Computed values

Calculations on monoclinic Y6P2NS3 (C2/m, no. 12) with DFT (r2SCAN) yield a hyperbolic spectral bandwidth Δ(ħω) of 0.00 eV and an interband ε2 averaged over 800–2500 nm of 14.
With DFT (r2SCAN), we obtain for trigonal BaMgZn2In2 (P-3m1, no. 164) a hyperbolic spectral bandwidth Δ(ħω) of 0.00 eV and an interband ε2 averaged over 800–2500 nm of 25.
Calculations on SrNiPd2In4 (R-3m) with DFT (r2SCAN) yield a hyperbolic spectral bandwidth Δ(ħω) of 0.00 eV and an interband ε2 averaged over 800–2500 nm of 28.
Calculations on hexagonal YHg3 (P6_3/mmc, no. 194) with DFT (r2SCAN) yield a hyperbolic spectral bandwidth Δ(ħω) of 0.00 eV and an interband ε2 averaged over 800–2500 nm of 49.
With DFT (r2SCAN), we obtain for tetragonal SrNiCuSi2 (I-4m2, no. 119) a hyperbolic spectral bandwidth Δ(ħω) of 0.00 eV and an interband ε2 averaged over 800–2500 nm of 17.
With DFT (r2SCAN), we obtain for rhombohedral ScCu9Ga2 (R-3m, no. 166) a hyperbolic spectral bandwidth Δ(ħω) of 0.00 eV and an interband ε2 averaged over 800–2500 nm of 54.
With DFT (r2SCAN), we obtain for orthorhombic MgPdZn (Imma, no. 74) a hyperbolic spectral bandwidth Δ(ħω) of 0.00 eV and an interband ε2 averaged over 800–2500 nm of 35.
Calculations on hexagonal Mg6AuIn2 (P-62m, no. 189) with DFT (r2SCAN) yield a hyperbolic spectral bandwidth Δ(ħω) of 0.00 eV and an interband ε2 averaged over 800–2500 nm of 51.
Calculations on orthorhombic Sc2HfNi (Cmcm, no. 63) with DFT (r2SCAN) yield a hyperbolic spectral bandwidth Δ(ħω) of 0.00 eV and an interband ε2 averaged over 800–2500 nm of 35.
Calculations on monoclinic Sc3Ag2Al4 (C2/m, no. 12) with DFT (r2SCAN) yield a hyperbolic spectral bandwidth Δ(ħω) of 0.00 eV and an interband ε2 averaged over 800–2500 nm of 39.
Calculations on orthorhombic SrAu5Al2 (Immm, no. 71) with DFT (r2SCAN) yield a hyperbolic spectral bandwidth Δ(ħω) of 0.00 eV and an interband ε2 averaged over 800–2500 nm of 45.
With DFT (r2SCAN), we obtain for NiPd2Zn4 (I4/mmm) a hyperbolic spectral bandwidth Δ(ħω) of 0.00 eV and an interband ε2 averaged over 800–2500 nm of 24.
With DFT (r2SCAN), we obtain for orthorhombic AuGe (Fddd, no. 70) a hyperbolic spectral bandwidth Δ(ħω) of 0.00 eV and an interband ε2 averaged over 800–2500 nm of 54.
Calculations on Mg3Ag4Zn (I4/mmm) with DFT (r2SCAN) yield a hyperbolic spectral bandwidth Δ(ħω) of 0.00 eV and an interband ε2 averaged over 800–2500 nm of 15.
With r2SCAN+rVV10, we obtain for monoclinic Ni3PdTe8 (C2/m, no. 12) a hyperbolic spectral bandwidth Δ(ħω) of 0.00 eV and an interband ε2 averaged over 800–2500 nm of 30.
With DFT (r2SCAN), we obtain for tetragonal ordered BaMg0.5Zn1.5In2 (P-4m2, no. 115) a hyperbolic spectral bandwidth Δ(ħω) of 0.00 eV and an interband ε2 averaged over 800–2500 nm of 23.
Calculations on monoclinic Ag3Ga7 (C2/m, no. 12) with DFT (r2SCAN) yield a hyperbolic spectral bandwidth Δ(ħω) of 0.00 eV and an interband ε2 averaged over 800–2500 nm of 74.
Calculations on orthorhombic CaMgPt (Pnma, no. 62) with DFT (r2SCAN) yield a hyperbolic spectral bandwidth Δ(ħω) of 0.00 eV and an interband ε2 averaged over 800–2500 nm of 29.
With DFT (r2SCAN), we obtain for monoclinic Pd5Sb2Te2 (C2/m, no. 12) a hyperbolic spectral bandwidth Δ(ħω) of 0.00 eV and an interband ε2 averaged over 800–2500 nm of 52.
With DFT (r2SCAN), we obtain for tetragonal EuPd2Si2 (I4/mmm, no. 139) a hyperbolic spectral bandwidth Δ(ħω) of 0.00 eV and an interband ε2 averaged over 800–2500 nm of 37.
Calculations on orthorhombic NiIn3 (Cmcm, no. 63) with DFT (r2SCAN) yield a hyperbolic spectral bandwidth Δ(ħω) of 0.00 eV and an interband ε2 averaged over 800–2500 nm of 56.
With DFT (r2SCAN), we obtain for tetragonal Ca2Ir3AgSn4 (P-4m2, no. 115) a hyperbolic spectral bandwidth Δ(ħω) of 0.00 eV and an interband ε2 averaged over 800–2500 nm of 43.
With DFT (r2SCAN), we obtain for monoclinic PdSb (P2_1/m, no. 11) a hyperbolic spectral bandwidth Δ(ħω) of 0.00 eV and an interband ε2 averaged over 800–2500 nm of 43.
Calculations on tetragonal Ti2RhCu (I4/mmm, no. 139) with DFT (r2SCAN) yield a hyperbolic spectral bandwidth Δ(ħω) of 0.00 eV and an interband ε2 averaged over 800–2500 nm of 46.
Calculations on orthorhombic HfCu6Al (Pmm2, no. 25) with DFT (r2SCAN) yield a hyperbolic spectral bandwidth Δ(ħω) of 0.00 eV and an interband ε2 averaged over 800–2500 nm of 44.
Calculations on ScZnAl2 (Ama2) with DFT (r2SCAN) yield a hyperbolic spectral bandwidth Δ(ħω) of 0.00 eV and an interband ε2 averaged over 800–2500 nm of 36.
Calculations on orthorhombic CaNi5Si3 (Cmcm, no. 63) with DFT (r2SCAN) yield a hyperbolic spectral bandwidth Δ(ħω) of 0.00 eV and an interband ε2 averaged over 800–2500 nm of 39.
Calculations on orthorhombic Mo12PtGe3 (Pmmm, no. 47) with DFT (r2SCAN) yield a hyperbolic spectral bandwidth Δ(ħω) of 0.00 eV and an interband ε2 averaged over 800–2500 nm of 57.
With DFT (r2SCAN), we obtain for tetragonal La2RhPdAs2O2 (P-4m2, no. 115) a hyperbolic spectral bandwidth Δ(ħω) of 1.25 eV and an interband ε2 averaged over 800–2500 nm of 6.0.
With DFT (r2SCAN), we obtain for orthorhombic La2Pd4Al3 (Cmce, no. 64) a hyperbolic spectral bandwidth Δ(ħω) of 0.00 eV and an interband ε2 averaged over 800–2500 nm of 44.
With DFT (r2SCAN), we obtain for Zr5Sb (C2/m) a hyperbolic spectral bandwidth Δ(ħω) of 0.00 eV and an interband ε2 averaged over 800–2500 nm of 48.
With DFT (r2SCAN), we obtain for orthorhombic IrCuZn2 (Cmmm, no. 65) a hyperbolic spectral bandwidth Δ(ħω) of 0.00 eV and an interband ε2 averaged over 800–2500 nm of 20.